Calculated properties

Formula & Case & Functional & Remark & Result \\
\hline
Yb$_3$Si$_5$/6H-SiC(0001) contact & - & r2SCAN with HSE06 band edges & this method failed its lab check & Schottky barrier to the conduction band 0.91 eV; Schottky barrier to the valence band 1.99 eV \\
VRh3 on AlGaN2(000-1) & - & r2SCAN with HSE06 band edges & this method failed its lab check & Schottky barrier to the conduction band 1.66 eV; Schottky barrier to the valence band 2.53 eV \\
ScAs/Si(110) contact & - & r2SCAN with HSE06 band edges & this method failed its lab check & Schottky barrier to the conduction band 0.48 eV; Schottky barrier to the valence band 0.64 eV \\
Al$_{0.5}$Sr$_{0.5}$O$_{0.91}$N$_{0.23}$/GaN gate stack & - & r2SCAN with hybrid band edges & a learned potential made the glass; this method failed a lab check: barrier for electrons & electron barrier height 1.67 eV \\
ZrSe$_2$ monolayer supported on Mg(0001) & - & r2SCAN+rVV10 with HSE06 band edges & this method failed a lab check: a barrier's change between two contacts, against spectra & Schottky barrier to the conduction band 0.243 eV; Schottky barrier to the valence band 0.80 eV \\
substitutional Pd on the Ti site at the TiSi(010)/Si(110) interface & 1.59×10¹⁴ per cm² & r²SCAN & another sort of site lies lower; a nearly equal site gives another shift; an idealized interface; this method failed its lab check & n-type SBH 0.28 eV; hole barrier height 0.50 eV \\